La2SiO5 (space group P21/c), La 3d core level, reference: fcc lanthanum, in space group 225 by r²SCAN → initial state part of the shift -3.55 eV